MnHfAs$_2$O$_8$ (space group I$\bar{4}$m2); r2SCAN+U; rms displacement of O along c at 298 K 0.077 Å; r.m.s. amplitude of thermal vibration of O transverse to the c-axis at T = 298 K 0.094 Å